DFT results

rhombohedral V2Mg3O8 (No. 166) by r2SCAN => theoretical E_g 3.72 eV [lab value: V2Mg3O8 (Cmce): optical gap 3.85 eV (fundamental absorption boundary, optical absorption)]
Eu2BiSb2 (Immm) by PBEsol => volume 29.8 A^3/atom
hexagonal Zn2CuAg (No. 194) by r2SCAN => crystal density 8.408 g/cm^3, mean nearest-neighbor separation 2.548 Å, a-axis length 4.165 Å, c-axis length 7.945 Å, average distance from the Ag site to its 8 nearest neighbors 2.717 Å
Pt2Si (I4/mmm), dilute Sb solute by r2SCAN (remark: it replaces Si) => ΔH_sol at saturation 0.90 eV, misfit volume ΔV 11.9 Å³ per solute atom
monoclinic Hf3Sr2S8 (No. 12) by r2SCAN+rVV10 shifted to the HSE06 gap => refractive index at 589 nm for light polarized almost perpendicular to the bc plane 2.52, principal refractive index at 589 nm (axis inclined 7° to c) 2.65, refractive index for 589 nm light polarised parallel to the b-axis 2.70
Tl3TbBi2Te6 (C2/m) by r2SCAN+rVV10 => minimum terbium–tellurium bond distance d_min 3.10 Å, minimum bismuth–tellurium bond distance d_min 3.14 Å, minimum thallium–tellurium bond distance d_min 3.39 Å
perovskite RuPrO3 by r2SCAN => a-axis hole effective mass 1.7 mₑ, effective mass of holes in the c direction 2.0 mₑ, b-axis hole mass m_h,b 11 mₑ
triclinic C10H14F6N2O4V2 (No. 2) by r2SCAN+rVV10 shifted to the HSE06 gap => long-wavelength refractive index 1.70, electronic part of the relative permittivity (ε_el) 2.89, index of refraction at 589 nm 1.74, optical anisotropy Δn in the long-wavelength limit 0.303, Δn at 589 nm 0.319, direct optical absorption onset E_onset at 1 μm⁻¹ 2.56 eV
tetragonal RhVNb2 (No. 123), +3% biaxial strain in the (001) plane by r2SCAN => a-axis length 3.250 Å, c-axis length 6.144 Å, crystal density 8.689 g/cm^3, mean nearest-neighbor separation 2.754 Å, shortest center-to-vertex distance in the V coordination polyhedron 2.743 Å, longest V–X distance (X = first-shell neighbor) 2.743 Å
cubic La3MgO (No. 221) by PBEsol (remark: without LO-TO splitting) => maximum zone-center phonon frequency (no LO-TO splitting) 342 cm^-1
Y2ZnTe (Cmcm) by r2SCAN+rVV10 => density of states at the Fermi level 0.63 per eV per atom
Ruddlesden-Popper Ba2ZrS4(001)/orthorhombic Pb3O4(100) heterojunction by r2SCAN+rVV10 with HSE06 band edges => VBM of Ba2ZrS4 relative to Pb3O4 -0.11 eV, CBM of Ba2ZrS4 relative to Pb3O4 -0.49 eV
monoclinic Sn2Ni4Ca3 (No. 12) by r2SCAN => enthalpy of formation -0.35 eV/atom
triclinic C10H22 (No. 2) by rVV10 => enthalpy of formation -0.23 eV/atom
rhombohedral HfSnB2O6 (No. 148) by r2SCAN => mean atoms-in-molecules (AIM) basin volume for Hf 9.9 Å3, mean atoms-in-molecules (AIM) basin volume for Sn 19.6 Å3, mean atoms-in-molecules (AIM) basin volume for B 1.6 Å3, mean atoms-in-molecules (AIM) basin volume for O 14.6 Å3
monoclinic NiPr3Te(20-1) (No. 11), no spin by r2SCAN+rVV10 => work function 2.98 eV
hexagonal SnNiHo (No. 189) by r2SCAN => absorptive part ε_2 of the interband dielectric function averaged from 800 to 2500 nm 25
Ti4WCo3 (P4/mmm) by r2SCAN => mean net atomic charge of Ti from Bader analysis 1.28 e, mean net atomic charge of W from Bader analysis -1.28 e, mean net atomic charge of Co from Bader analysis -1.27 e
Ba2(BO3)I (P-3m1) by r2SCAN => mean static relative permittivity ε_s 9.1, mean polar optical phonon energy 35 meV, average phonon energy ⟨ħω⟩ 42 meV
trigonal Gd2PbBr2 (No. 164) by r2SCAN+rVV10 => modulus of the Gd atomic spin moment with SO coupling 7.06 Bohr magnetons
cubic RuSi(110) on a cubic ZnS(110) substrate by r2SCAN+rVV10 => W_sep 1.18 J/m2, minimum interfacial distance 2.12 Å, interface dipole potential step ΔV 0.33 eV
cubic GaMnPd2 (No. 225) by r2SCAN => density of states within about 0.2 eV of the Fermi energy 0.428 states/eV per atom, mean Fermi velocity ⟨v_F⟩ 7.692 10⁵ m/s, spin polarization near E_F -17.97 %, maximum site-projected spin moment 4.102 Bohr magnetons
tetragonal AlMo2V3 (No. 123) by r2SCAN => perceptual lightness L* 82, redness (a*) 1, CIELAB b* (+ yellow, − blue) 4, chroma C* 4
CsCl-type AlIr, zirconium replacing iridium (Zr(Ir)), 1 in 16 by HSE06 => substitutional energy 3.88 eV
BaSr3F8 (Pm-3m), O on F's site, in the growth that favours it most by r2SCAN with HSE06 band edges => formation energy at the VBM for charge state +2 -1.12 eV, formation energy at the VBM for charge state 0 1.29 eV, formation energy at the VBM for charge state -1 5.68 eV
orthorhombic MnBa2TeSe2 (No. 62) by HSE06 => theoretical E_g 2.21 eV
monoclinic Mn2Ca2O2SeS (No. 8) by HSE06 => theoretical E_g^dir 3.37 eV
monoclinic Co6TiZr5 (No. 12) by r2SCAN => enthalpy of formation -0.26 eV/atom
triclinic TiFe3O6 (No. 1) by r2SCAN+U => max. phonon frequency 711 cm^-1, highest longitudinal-optic mode frequency at the Brillouin zone centre 694 cm^-1, centroid of the phonon DOS 357 cm^-1, Debye temperature from the first moment of the phonon density of states 685 K, widest phononic band gap 0 cm^-1, ZPE 66.4 meV atom⁻¹
Ruddlesden–Popper Ti2Gd2O5S2 by r2SCAN => theoretical E_g 1.16 eV [lab value: optical gap 2.1 eV]
Sr2CuZn4Ga3 (P-4m2) by r2SCAN => second-order elastic constant C11 118 GPa, second-order elastic constant C13 48.1 GPa, second-order elastic constant C33 90.3 GPa, second-order elastic constant C66 21.3 GPa
tetragonal Ba4Sb2O(101)/tetragonal CuGaS2(103) heterojunction by r2SCAN+rVV10 with HSE06 band edges => VBM of Ba4Sb2O relative to CuGaS2 0.907 eV, CBM of Ba4Sb2O relative to CuGaS2 -0.320 eV